First-principles data

| Compound | Symmetry | Method | Result |
|---|---|---|---|
| PbMnTeO₆ | P312, no. 149 | DFT-HSE06 | calculated minimum direct band gap 3.01 eV; bandgap calculated with spin–orbit coupling (SOC) 2.47 eV |
| Ag₅SbO₅ | C2/m, no. 12 | DFT-r2SCAN | energy above hull (E_hull) 41 meV atom⁻¹; cohesive energy 3.39 eV per atom; ρ_calc 7.80 g/cm^3; heat of formation with spin-orbit effects included -0.559 eV per atom |
| C₁₂H₁₀CoN₂O₆ | C2/c, no. 15 | r²SCAN+rVV10 shifted to the HSE06 gap | long-wavelength refractive index 1.83; optical dielectric constant 3.35; refractive index at a wavelength of 589 nm 1.89; long-wavelength refractive-index anisotropy 0.354; birefringence at 589 nm 0.402; constringence 18 |
| Ac₄ThP₅ | I4/m, no. 87 | r²SCAN+rVV10 | ΔEf -1.74 eV per atom |